DFT results

* Na$_4$Y$_2$ScInTe$_8$ [C2/m]: PBEsol conventional cell volume 953.0 Å³, number of formula units Z 2
* HfCuSi$_2$ [P4/nmm]: PET-OMAD-S (machine-learned potential) conventional cell volume 118.5 Å³, number of atoms in the cell 8